First-principles data

Task: estimate the PET-OMAD-S+D3(BJ) (machine-learned potential) result for WMo2S3Se3 (Cm).
Answer: cell volume 316.4 Å³ and number of atoms in the cell 18